cubic Mg2Sn(110) grown on cubic Si(100), fit 4 by r2SCAN+rVV10 → W_sep 1.58 J m-2, d_min (film–substrate) 2.63 Å, interfacial dipole -0.744 eV
Pm-3m LaPd3(100) on Pbam PbZrO3(001) by r2SCAN+rVV10 (remark: this method failed a lab check: work of separation) → W_sep 2.24 J m-2